Compound	Symmetry	Method	Result
RbLaAsCl	R3m	DFT (PBEsol)	unit cell volume (hexagonal axes) 393.3 Å³; number of formula units Z 3
AlInMg	Imma, No. 74	AM05	unit cell volume 266.5 Å³; number of atoms in the cell 12
Ti3Si2O	C2/m	r2SCAN+D3(BJ)-ATM	conventional cell volume 327.5 Å³; number of atoms in the cell 24
GaB$_5$N$_5$Sb	P3m1, No. 156	rev-vdW-DF2	conventional cell volume 121.5 Å³; number of atoms in the cell 12